{"compound": "ZnBe2Ru", "space_group": "P4/mmm", "method": "DFT-r2SCAN", "magnetic moment [μB per atom]": 0.0}